{"compound": "MnCu5", "space_group": "Cmmm", "method": "AM05", "magnetic moment per formula unit [μB]": 3.92}
{"compound": "MnNi2", "space_group": "I41/amd", "method": "r²SCAN", "remark": "the magnetic order is undecided", "total magnetic moment [μB per formula unit]": 4.88}
{"compound": "CoCs2F4", "space_group": "I4/mmm", "method": "r2SCAN+U", "magnetic moment [μB/formula unit]": 0.00}
{"compound": "NiCo2Fe3", "space_group": "P4/mmm", "method": "GGA-PBE", "magnetic moment [μB per formula unit]": 12.15}
{"compound": "Zn3SrO4", "space_group": "Cmc21", "method": "r2SCAN+rVV10", "magnetic moment [μB per formula unit]": 0.00}
{"compound": "Pt2TiSe4Te2", "space_group": "P-3m1", "method": "HSE", "total moment μ_tot [μB per formula unit]": 0.19}
{"compound": "CuRu2", "space_group": "P-6m2", "method": "PBEsol+SOC", "magnetic moment [μB per formula unit]": 0.23}
{"compound": "Rb2CdNiF6", "space_group": "Fm-3m", "method": "r2SCAN+U", "magnetic moment [μB per formula unit]": 0.00}
{"compound": "NiZr(BO3)2", "space_group": "R-3", "method": "r2SCAN+U", "net magnetic moment [μB per formula unit]": 0.00}
{"compound": "NiCo5Mn6", "space_group": "Immm", "method": "r2SCAN+rVV10", "magnetic moment per formula unit [μB]": 25.18}
{"compound": "Mg3La2N4", "space_group": "C2/m", "method": "r²SCAN", "magnetic moment per formula unit [μB]": 0.00}
{"compound": "Sn16ZnMg15P32", "space_group": "I-4", "method": "r2SCANh", "magnetic moment [μB per formula unit]": 0.00}
{"compound": "W6HfScN2", "space_group": "P4mm", "method": "r²SCAN", "remark": "the magnetic order is undecided", "magnetic moment [μB/formula unit]": 0.49}
{"compound": "Sc7Ge2Te2", "space_group": "Imm2", "method": "r²SCAN", "net moment per formula unit [μB]": 0.00}
{"compound": "TlOH", "space_group": "P213", "method": "r2SCAN+rVV10", "magnetic moment [μB/formula unit]": 0.00}
{"compound": "RuO3", "space_group": "R-3c", "method": "r²SCAN", "remark": "the magnetic order is undecided", "magnetic moment per formula unit [μB]": 0.00}
{"compound": "Al6CuPt2NiCo2", "space_group": "Pmm2", "method": "GGA-PBE", "remark": "another spin order may be lower", "total magnetization per formula unit [μ_B]": 1.13}
{"compound": "YOHF2", "space_group": "Pna21", "method": "GGA-PBE", "total spin moment [μB/formula unit]": 0.00}
{"compound": "Mg5GeSb2", "space_group": "R-3m", "method": "r²SCAN", "total magnetic moment [μB/formula unit]": 0.00}
{"compound": "Bi3LaTe6", "space_group": "R3m", "method": "r2SCAN+rVV10", "magnetic moment [μB/formula unit]": 0.00}
{"compound": "Co2Si", "space_group": "Pnma", "method": "r²SCAN", "net moment per formula unit [μB]": 1.52}
{"compound": "WCrAl2", "space_group": "P4mm", "method": "r²SCAN", "net magnetic moment [μB/formula unit]": 0.00}
{"compound": "PdFeKF6", "space_group": "P4/nmm", "method": "r2SCAN+U", "net moment [μB/formula unit]": 3.00}
{"compound": "ZnTl2GeTe4", "space_group": "I-42m", "method": "r2SCAN+rVV10", "total magnetic moment per formula unit [μB]": 0.00}